Simulation summary

With r²SCAN, we obtain for Mn₃Cu₂Cd₃ [Immm] a density of states within about 0.2 eV of the Fermi level of 0.399 states/eV per atom, a spin polarisation near the Fermi level of -34.10 % and a largest spin moment on one atom of 4.042 μB. With GGA-PBEsol, we obtain for LaIrAs [I4₁md] (remark: doubtful: the average over energy may be far from the value at the Fermi level itself, and can even change the other way) a density of states within about 0.2 eV of the Fermi level of 0.575 states/eV per atom. With r²SCAN, we obtain for Pt₅Cu [P-62m] a density of states within about 0.2 eV of the Fermi level of 1.556 states/eV per atom. With HSE, we obtain for TiAuAl [P6₃/mmc] (biaxially strained by +0.75% in the (10-10) plane) a density of states within about 0.2 eV of the Fermi level of 0.574 states/eV per atom, an energy relative to the unstrained cell of 1.288 meV/atom and a mean in-plane stress, positive in tension of 1.918 GPa.